{"compound": "SrBiS₂F", "space_group": "P4/nmm, #129", "method": "PBE+D3(BJ)", "unit-cell volume (10 atoms) [Å³]": 225.6, "volume per atom [Å³]": 22.56}
{"compound": "Lu₂Si₂O₇", "space_group": "P2₁/c, #14", "method": "r²SCAN+rVV10", "cell volume [Å³]": 270.6, "number of atoms in the cell": 22, "volume per atom [Å³]": 12.30}
{"compound": "SrBiF₅", "space_group": "C2/c, #15", "method": "SevenNet-l3i5 (machine-learned potential)", "cell volume V (Z = 4) [Å³]": 421.6}
{"compound": "KTaS3", "space_group": "R3m", "method": "GGA-PBEsol", "unit cell volume (hexagonal axes) [Å³]": 338.2, "number of atoms in the cell": 15}
{"compound": "minyulite (KAl₂(PO₄)₂(OH)·4H₂O)", "method": "r²SCAN+rVV10", "volume of the unit cell (Z = 2) [Å³]": 493.0}
{"compound": "AuBiO₂", "space_group": "P4mm, #99", "method": "GGA-PBE", "volume of the conventional unit cell (Z = 1) [Å³]": 66.04}
{"compound": "β-MoSi₂", "space_group": "P6₂22, #180", "method": "GGA-PBEsol", "unit cell volume (9 atoms) [Å³]": 119.0, "volume per atom [Å³]": 13.22}
{"compound": "Ga5As3Te3", "space_group": "Pmm2", "method": "r²SCAN", "unit-cell volume (Z = 1) [Å³]": 292.3}
{"compound": "Sr₂YFe₂AlO₇", "space_group": "Ima2, #46", "method": "r²SCAN+U", "unit-cell volume [Å³]": 696.3, "number of formula units Z": 4}
{"compound": "GeSn₄S₂Te₃", "space_group": "I4/mmm, #139", "method": "r²SCAN", "volume of the conventional unit cell [Å³]": 564.7, "number of atoms in the cell": 20}
{"compound": "MgZn₂HgSTe₃", "space_group": "Pm, #6", "method": "SOGGA", "unit cell volume [Å³]": 224.1, "number of atoms in the cell": 8}
{"compound": "CaCS₃", "space_group": "R3̄c, #167", "method": "HSE", "unit-cell volume (hexagonal axes) [Å³]": 693.6, "number of atoms in the cell": 30}